Calculated properties

Ho₃Pt (Pnma) by DFT (r2SCAN) => cell volume V (Z = 4) 428.8 Å³, volume per atom 26.80 Å³
TiO(NO₃)₂ (Pnma) by r2SCAN+rVV10 => cell volume V (Z = 4) 464.8 Å³
BaLa2Au6 (P6/mmm) by DFT (r2SCAN) => cell volume V (Z = 1) 228.6 Å³
Pt₂Co₃Ru₃Al₈ (I4/mmm) by PET-OMat-S (machine-learned potential) => cell volume V (Z = 2) 419.3 Å³
Ga2Al3P3As2 (Imm2) by PET-MAD-S 1.6 (machine-learned potential) => cell volume V 427.2 Å³, number of atoms in the cell 20
Fe9(OH)27·5H2O (P1) by r2SCAN+U+rVV10 => cell volume V (78 atoms) 618.5 Å³, volume per atom 7.930 Å³
antiperovskite Mn₃ZnN by DFT (r2SCAN) => cell volume V (Z = 1) 61.75 Å³, volume per atom 12.35 Å³
Cu₂GaAlSe₂S₂ (P1) by WC => cell volume V 161.0 Å³, number of formula units Z 1
Ba₃SrNb₂O₉ (P3̄m1) by SevenNet-0+D3(BJ) (machine-learned potential) => cell volume V (Z = 1) 239.7 Å³
Mg2GeO4 (C2/m) by DFT-LDA => cell volume V (14 atoms) 137.2 Å³
Ta4Nb3Zn (P4/mmm) by DFT (r2SCAN) => cell volume V 139.9 Å³, number of formula units Z 1
Cu₂CrSnS₄ (I4̄2m) by r2SCAN+rVV10 => cell volume V 318.6 Å³, number of formula units Z 2
AgInSe2 (P3m1) by PET-OMat-S (machine-learned potential) => cell volume V 117.1 Å³, number of formula units Z 1
Zr₂Tc₃Si₄ (C2/c) by DFT (r2SCAN) => cell volume V (72 atoms) 1090 Å³, volume per atom 15.14 Å³
MgZnI₃Br (P1) by r2SCAN+D3(BJ) => cell volume V 230.3 Å³, number of formula units Z 1
NiAg₈ (I4/mmm) by WC => cell volume V 291.2 Å³, number of atoms in the cell 18